Simulation summary

compound & symmetry & system & method & remark & result \\
\hline
YAlF6 & Fm-3m & interstitial H, in the growth that favours it most & r2SCAN with HSE06 band edges & - & ΔE$_{f}$(q = +1) with the Fermi energy at the VBM -3.06 eV; ΔE$_{f}$(q = -1) with the Fermi energy at the VBM 9.51 eV \\
h-boron nitride & P6$_{3}$/mmc, #194 & Al on the B site, defect formation energy minimized over growth conditions & r2SCAN+rVV10 with HSE06 band edges & further charges may be stable & ΔE$_{f}$(q = +1) with the Fermi energy at the VBM 2.36 eV; ΔE$_{f}$(q = 0) with the Fermi energy at the VBM 2.95 eV; ΔE$_{f}$(q = -1) with the Fermi energy at the VBM 7.94 eV; ΔE$_{f}$(q = -2) with the Fermi energy at the VBM 12.93 eV \\
MgAl2Se4 & R-3m & Al vacancy, in the growth that favours it most & r2SCAN+rVV10 with HSE06 band edges & further charges may be stable & ΔE$_{f}$(q = +1) with the Fermi energy at the VBM 1.04 eV; ΔE$_{f}$(q = 0) with the Fermi energy at the VBM 1.77 eV; ΔE$_{f}$(q = -1) with the Fermi energy at the VBM 2.40 eV; ΔE$_{f}$(q = -2) with the Fermi energy at the VBM 3.42 eV; ΔE$_{f}$(q = -3) with the Fermi energy at the VBM 4.68 eV \\
CaMg(AsO$_{4}$)F & C2/c, #15 & S on the F site, defect formation energy minimized over growth conditions & r2SCAN with HSE06 band edges & further charges may be stable & ΔE$_{f}$(q = +3) with the Fermi energy at the VBM -3.68 eV; ΔE$_{f}$(q = +2) with the Fermi energy at the VBM -0.93 eV; ΔE$_{f}$(q = 0) with the Fermi energy at the VBM 4.19 eV; ΔE$_{f}$(q = -1) with the Fermi energy at the VBM 7.78 eV \\
Sr3SiO & Pnma & Si vacancy, in the growth that favours it most & r2SCAN+rVV10 with HSE06 band edges & further charges may be stable & ΔE$_{f}$(q = +3) with the Fermi energy at the VBM 0.79 eV; ΔE$_{f}$(q = +2) with the Fermi energy at the VBM 0.20 eV; ΔE$_{f}$(q = +1) with the Fermi energy at the VBM 0.89 eV; ΔE$_{f}$(q = 0) with the Fermi energy at the VBM 1.59 eV \\
ordered Ga$_{0.25}$Al$_{0.75}$As & P-43m, #215 & Ga vacancy, defect formation energy minimized over growth conditions & r2SCAN with HSE06 band edges & - & ΔE$_{f}$(q = +3) with the Fermi energy at the VBM 2.08 eV; ΔE$_{f}$(q = +2) with the Fermi energy at the VBM 2.69 eV; ΔE$_{f}$(q = 0) with the Fermi energy at the VBM 3.41 eV; ΔE$_{f}$(q = -1) with the Fermi energy at the VBM 3.98 eV; ΔE$_{f}$(q = -2) with the Fermi energy at the VBM 4.93 eV; ΔE$_{f}$(q = -3) with the Fermi energy at the VBM 6.16 eV \\
tantalum oxynitride & C2/m, #12 & Ti on the Ta site, Wyckoff position 4i (0.19, 0, 0.8), at the chemical potential limit that most favours the defect & r2SCAN with HSE06 band edges & further charges may be stable & ΔE$_{f}$(q = -1) with the Fermi energy at the VBM 3.27 eV; ΔE$_{f}$(q = -2) with the Fermi energy at the VBM 6.69 eV \\
Ca2BiO2(AsO4) & Cmc21 & Mo on As's site, in the growth that favours it most & r2SCAN with HSE06 band edges & - & ΔE$_{f}$(q = +1) with the Fermi energy at the VBM -1.84 eV; ΔE$_{f}$(q = 0) with the Fermi energy at the VBM 1.14 eV; ΔE$_{f}$(q = -1) with the Fermi energy at the VBM 4.89 eV \\